Simulation summary

- Al6Au2Co5(001) surface in P4/mmm: DFT (r2SCAN) E_ads(F) from r2SCAN 0.44 eV